First-principles data

Br4CuFe [#112] was studied in r2SCAN meta-GGA, where its net moment equals 0.00 μB/formula unit.

BiRhSr [#14] was studied in r2SCAN+rVV10, where its total magnetic moment per formula unit equals 0.00 μB.

Within r2SCAN meta-GGA, Na9Li3BiNb3O16 [R3m] is found to have a net moment of 0.00 μB/formula unit.

Within DFT-LDA, MoN2V [#123] is found to have a total spin moment per formula unit of 0.00 μB.

BeIr2Li [#187] was studied in r2SCAN meta-GGA, where its magnetic moment per formula unit equals 0.00 μB.

Within r2SCAN+rVV10, CuMgMnPt [#216] (remark: not the ground state) is found to have a net magnetic moment of 4.30 μB/formula unit.

Within DFT (PBEsol), Mn2SiGe [P21] is found to have a net moment per formula unit of 1.98 μB.

B2Li3O6Y [#14] was studied in r2SCAN meta-GGA, where its net magnetic moment per formula unit equals 0.00 μB.

Al2CaRh2 [#164] was studied in DFT (PBE), where its total magnetic moment equals 0.00 μB per formula unit.

Within r2SCAN meta-GGA, LiSmS2 [R-3m] (remark: other calculations of this phase find no net moment) is found to have a net magnetic moment of 5.0 μB/formula unit.

Hg2OSc2Y2 [#139] was studied in r2SCAN meta-GGA, where its magnetic moment equals 0.00 μB per formula unit.

Within r2SCAN meta-GGA, HgO6Sb2 [#162] is found to have a total magnetic moment per formula unit of 0.00 μB.

Ni4Si3Zr [#123] was studied in r2SCAN meta-GGA, where its magnetic moment equals 0.00 μB per formula unit.

Within r2SCAN meta-GGA, V6ZnGa [Amm2] is found to have a net magnetic moment of 0.00 μB per formula unit.

Within r2SCAN meta-GGA, Ga2K2O7Sb2 [#164] is found to have a net magnetic moment of 0.00 μB/formula unit.

Ca2CoN2Ni [#136] was studied in r2SCAN meta-GGA, where its magnetic moment equals 1.00 μB per formula unit.

Within r2SCAN meta-GGA, HfTi5N5 [C2/m] is found to have a magnetic moment per formula unit of 0.00 μB.

Within r2SCAN meta-GGA, As3O6Sb [#4] is found to have a total spin moment per formula unit of 0.00 μB.

Within r2SCAN+U, MnO4Pt [#43] is found to have a net moment of 0.00 μB per formula unit.

Within r2SCAN meta-GGA, Hf6RuSb2 [#189] is found to have a magnetic moment of 0.00 μB/formula unit.

Be2CrF6Hg [#12] was studied in r2SCAN+U, where its net magnetic moment equals 0.00 μB per formula unit.

YNb3C3 [P42/mnm] was studied in r2SCAN meta-GGA, where its total spin moment per formula unit equals 0.00 μB.

CaNd3Ru4O12 [Pm] was studied in r2SCAN meta-GGA (remark: 4f moments left out), where its net magnetic moment per formula unit equals 5.0 μB.

Within r2SCAN meta-GGA, B2CaMn2 [#139] is found to have a net magnetic moment of 3.97 μB per formula unit.